DFT results

Compound  Space group  Theory  Remark  Result
MgPtO3  Cmcm  r2SCAN  -  conventional cell volume (20 atoms) 202.8 Å³
Hf4C3N  Pm-3m  PW91  -  conventional cell volume (8 atoms) 98.89 Å³
SnGeSi6  Pmm2  LDA  -  conventional cell volume 173.6 Å³; number of formula units Z 1
Ta3Sn  Pm-3n  r2SCAN-L  -  conventional cell volume 149.7 Å³; number of formula units Z 2
Mn6FePtN2  P4/mmm  PBE  doubtful  conventional cell volume 114.1 Å³; number of formula units Z 1
Al5P2AsSb2  Imm2  PBEsol  -  conventional cell volume (20 atoms) 484.5 Å³
YRuSn2  Cmcm  PBEsol  -  conventional cell volume (16 atoms) 337.8 Å³
WMoSi4  P2  PET-OMAD-S (machine-learned potential)  -  conventional cell volume 238.7 Å³; number of formula units Z 3